First-principles data

Within r²SCAN+rVV10, Si0.5Al0.36Ti0.14O1.82 glass (remark: a learned potential made the glass) is found to have a ρ of 2.71 g/cc.
Within HSE06, zinc-blende Si0.5Ge0.5 (+1% axial strain along [110] at fixed cross-section) is found to have a calculated E_gap of 1.08 eV. In experiments on Si0.5Ge0.5 (alloy, amorphous), the optical gap is 1.45 eV (film, hydrogenated a-Si,Ge:H, about 50 at.% Ge, glow discharge, Tauc plot).
Bi2(SO4)(TeO3)2 in C2/c was studied in r2SCAN, where its energy offset between the first and second valence bands equals 0.00 eV.
AgAsSeO6 in P312 was studied in r2SCAN, where its electron eff. mass (ab plane) equals 0.35 mₑ and its electron effective mass m_e* along the c direction equals 0.53 mₑ.
YTiGe (yttrium titanium germanide) in P4/nmm was studied in r2SCAN, where its net spin moment equals 0.16 μB per atom.
A H–H defect pair (H(i)–H(i)) in cubic gallium monophosphide was studied in r2SCAN, where its association energy (H(i) (q = -1) + H(i) (q = +1) -> (H(i)–H(i)) (q = 0), positive means attraction) equals 2.20 eV.
Cr2S3 in P-3 was studied in r²SCAN shifted to the HSE06 gap, where its calculated absorption edge offset above E_g equals 0.00 eV, its lowest photon energy with direct absorption coefficient α_dir ≥ 10 μm⁻¹ equals 1.76 eV, its direct-transition absorption coefficient α(589 nm) equals 22 per μm and its ideal solar cell efficiency for a 0.5 μm thick absorber with direct absorption only equals 33.2 %.
TlSe-type In0.5Ga0.5Te in I4/mcm was studied in r²SCAN+rVV10, where its plasma energy equals 0.58 eV, its rms Fermi velocity ⟨v_F²⟩^(1/2) equals 2.76 ×10⁵ m/s, its ρ·λ equals 430 ×10⁻¹⁶ Ω m², its smallest principal plasma frequency equals 0.39 eV, its maximum plasma frequency equals 0.66 eV and its ρλ product along the best axis equals 336 ×10⁻¹⁶ Ω m².
Mg2ZnS3 (magnesium zinc sulfide) in Cmc2_1 (temperature: 300) was studied in Boltzmann equation in r²SCAN, where its direction-averaged lattice contribution to the thermal conductivity at room temperature from Boltzmann transport theory at the r2SCAN level equals 14.23 W/m-K, its r2SCAN phonon thermal conductivity κ_ph in the direction of poorest heat conduction at room temperature equals 13.1 W/m-K, its anisotropy factor κ_lat(max)/κ_lat(min) at room temperature from the BTE with the r2SCAN meta-GGA equals 1.21, its average frequency-normalised phonon linewidth at room temperature (Boltzmann transport, r2SCAN) equals 0.87 % and its wave-like tunneling fraction of the lattice thermal conductivity at room temperature from the Boltzmann transport equation with r2SCAN equals 1.18 %.
KLiMnSe2 in I-4m2 was studied in r2SCAN, where its m*_DOS (electrons) equals 1.5 mₑ, its effective conduction band density of states (300 K) equals 4.6e+19 per cm³, its energy separation to the next conduction band of the same spin equals 0.10 eV, its effective hole mass equals 1.0 mₑ, its hole density-of-states effective mass equals 1.1 mₑ and its valence-band effective DOS at room temperature equals 2.7e+19 per cm³.
alpha-dysprosium sesquisulfide was studied in MS2, where its enthalpy of formation equals -2.22 eV/atom.
Within HSE06, the (11-20) facet of InAl3N2P2 in P3m1 (t_film = 8.8 Å) is found to have a calculated E_gap of 1.16 eV.